AgTi6S12 [C2/m] by r²SCAN -> magnetic moment 0.00 Bohr magnetons per atom
Pt3Al [Pm-3m] by r²SCAN+rVV10 -> electronic density of states near the Fermi level (within about 0.2 eV) 0.649 states/eV per atom, mean Fermi velocity ⟨vF⟩ 3.970 10⁵ m/s
Ba3BeO3Te [R-3c] by GGA-PBE -> mass per unit volume 5.23 g/cc, formation energy with respect to competing phases 66 meV per atom, crystal binding energy relative to isolated atoms 5.01 eV per atom
In3GaAsBi3 [Pmm2] by PET-OMat-S (machine-learned potential) -> E_form 0.00 eV per atom
CsInSe2 [I-42d] by HSE06 -> calculated direct band gap 2.26 eV
LiFeF6 [R-3] by PBE+U -> magnetic moment 0.00 Bohr magnetons per atom
Ca3Pd8Sn3 [Pm-3m] by r²SCAN -> mass per unit volume 7.42 g/cc, crystal binding energy relative to isolated atoms 4.05 eV per atom, density of states at the Fermi level 0.48 per eV per atom
ZnSnPAs [Pmm2], +1% [010] uniaxial strain by r²SCAN -> frequency of the lowest Γ-point optical mode (negative values denote imaginary frequencies) 72.29 cm⁻¹